Simulation summary

We ran TM on Co7Pd (P-6m2) and found that its net magnetic moment is 11.97 μB per formula unit.